1. C10H11NO3S (space group P-1, no. 2): r²SCAN+rVV10 mean Bader charge (C) 0.15 e, mean Bader charge (H) 0.06 e, mean Bader charge (O) -1.29 e, mean Bader charge (N) -1.44 e, mean Bader charge (S) 3.14 e